| crystal | symmetry | case | functional | remark | E_ads(dissociated H₂, adjacent fragments, RPBE) [eV] |
|---|---|---|---|---|---|
| Cu2Ge3O8 | C2/m | (100) surface | RPBE | on (100), next to Cu and O | 0.22 |